cubic HfCa6S8 (space group Fm-3m) by PET-OMat-S (machine-learned potential) => cell volume (Z = 4) 1459 Å³, volume per atom 24.32 Å³
rhombohedral NiPt2CoFe4 (space group R3m) by DFT (LDA) => cell volume (hexagonal axes, Z = 3) 288.0 Å³
cubic GaNiTa (space group F-43m) by DFT-r2SCAN => cell volume (Z = 4) 185.0 Å³
orthorhombic ZnCoZr (space group Imma) by PET-OMat-S (machine-learned potential) => cell volume (12 atoms) 181.7 Å³
monoclinic KAsS2 (space group C2/c) by r²SCAN+rVV10 => cell volume 440.2 Å³, number of formula units Z 4, volume per atom 27.51 Å³
Pd2Ge (space group I4/mmm) by MS2 => cell volume 97.09 Å³, number of formula units Z 2
orthorhombic germanium monosulfide (space group Amm2) by r²SCAN+rVV10 => cell volume (Z = 6) 254.8 Å³
Cs2NaTaSe4 (space group I-42m) by SCAN => cell volume 563.1 Å³, number of atoms in the cell 16
orthorhombic AuNb6V (space group Amm2) by DFT-PBEsol => cell volume (16 atoms) 270.0 Å³, volume per atom 16.88 Å³
monoclinic Sn2Zn3Se2Te3 (space group C2/m) by DFT-PBEsol => cell volume (20 atoms) 484.2 Å³
tetragonal FeMnGe2 (space group P4/mmm) by N12 => cell volume 47.04 Å³, number of formula units Z 1
tetragonal AuPd2Y5 (space group I4/mcm) by DFT-r2SCAN => cell volume (32 atoms) 796.5 Å³